First-principles data

compound  symmetry  functional  computed band gap [eV]
lithium aluminum disulfide  I-42d, No. 122  TASK  5.15
AgCuZnSiTe$_{4}$  I-4, No. 82  HSE  1.46